AuCoNb2 (space group P4/mmm, tetragonal) | DFT-r2SCAN | average Bader charge of Nb 0.82 e | average Bader charge of Co -0.75 e | average Bader charge of Au -0.90 e
W2ScC3 (space group C2/m, monoclinic) | DFT-r2SCAN | calculated VBM–CBM gap 0.0 eV
Au2PdMg6 (space group P-3m1, trigonal) | DFT-r2SCAN | average Bader charge of Mg 1.46 e | average Bader charge of Pd -1.86 e | average Bader charge of Au -3.46 e
Cr4RuRh (space group F-43m) | DFT-r2SCAN | free-carrier plasma frequency 4.50 eV | root mean square (RMS) electron velocity on the Fermi surface 3.51 ×10⁵ m/s | ρλ 10.0 ×10⁻¹⁶ Ω m²
OsTh3Te2 (space group C2/m, monoclinic) | DFT-HSE06 | magnetization M 0.0 μB per atom
Mo2IrNi (space group Cmmm) | r2SCAN+rVV10 (remark: doubtful: it includes the strain energy of another functional's geometry) | ΔE_f -0.1 eV/atom
Zn7S4Se3 (space group Cm), Cd substituting for Zn (site 4 of 7), 1 in 14 | DFT-PBEsol | substitution energy E_sub 0.5 eV
IrGa2 (space group Immm), on the lattice of IrAl2 | DFT-r2SCAN | DOS near E_F (about ±0.2 eV) 0.182 states/eV per atom | ⟨v_F⟩ 8.151 10⁵ m/s | orientationally averaged unscreened plasma frequency 5.042 eV | mean ρ_0 × λ over crystal directions 17.91 10⁻¹⁶ Ω m²
OsCsF6 (space group R-3, rhombohedral), +3% [1-100] uniaxial strain, lateral dimensions fixed | r2SCAN0 | magnetization M 0.4 μB per atom
LiAu8 (space group I4/mmm, tetragonal) | r2SCAN+rVV10 | volume per atom 17 Å3/atom
CdCrF6 (space group R-3) | r2SCAN+U | calculated VBM–CBM gap 1.1 eV
ZnLiRbSe2 (space group I-4m2, tetragonal) | DFT-r2SCAN | valence-band separation E_v1 − E_v2 0.00 eV
Ga7PtBa2 (space group P-4m2, tetragonal) | DFT-r2SCAN | D(E_F) 0.44 per eV per atom
RhFeAs4 (space group P2/m, monoclinic) | DFT-r2SCAN | maximum local spin magnetic moment μ_spin within a sphere 1.04 Bohr magnetons
NiLa2Sb4 (space group P-4m2, tetragonal) | r2SCAN+rVV10 | Sb 5s electron count per atom (filled states) 1.6 | occupied Sb 5s band center relative to the Fermi level -9.10 eV | Sb 5p electron count per atom (filled states) 3.5 | occupied Sb 5p band center relative to the Fermi level -2.46 eV
Hg3As2O8 (space group P2_1/c, monoclinic) | DFT-r2SCAN | calculated minimum vertical gap between the valence and conduction bands 1.73 eV | calculated SOC-corrected band gap 1.58 eV
K2S3O6 (space group Pnma, orthorhombic) | DFT-r2SCAN | B_0 19 GPa
Y3LuO6 (space group C2, monoclinic), for T = 600 K | DFT-r2SCAN | phonon frequency at 50% of cumulative κ_lat (grain size 100 nm) 63 1/cm | phonon frequency at 90% of cumulative κ_lat (grain size 100 nm) 131 1/cm
ordered W0.5Mo0.5S1.5Se0.5 (space group Cm, monoclinic), atomically thin sheet, layer count 1 | r2SCAN+D3(BJ) | cleavage energy E_cl 0.4 J/m^2
MnTi2Hf (space group Immm, orthorhombic), (0 1 0) slab, outermost layer MnTi2Hf, subsurface MnTi2Hf | DFT-r2SCAN | outward relaxation of surface Hf atoms relative to the slab center -0.12 angstrom | outward relaxation of surface Mn atoms relative to the slab center -0.33 angstrom | outward relaxation of surface Ti atoms relative to the slab center 0.03 angstrom
In2MgLa (space group Cmcm, orthorhombic) | DFT-r2SCAN | average Bader charge of La 1.28 e | average Bader charge of Mg 1.36 e | average Bader charge of In -1.32 e
Pb3SiO6 (space group R-3) | DFT-HSE06 | calculated VBM–CBM gap 1.2 eV
Mg5Ag9 (space group Cm), no spin | DFT-r2SCAN | theoretical density 7.31 g cm⁻³ | energy of cohesion 2.60 eV/atom | density of states at the Fermi level 0.272 per eV per atom
HgSrNa2Sb2 (space group Pmc2_1, orthorhombic) | r2SCAN+rVV10 | principal EFG component V_zz at the Sr site 1.99 ×10²¹ V/m² | (V_xx − V_yy)/V_zz at the Sr site 0.44 | absolute value of the nuclear quadrupole coupling constant of strontium 14.6 MHz | highest pure quadrupole resonance frequency of strontium 2.40 MHz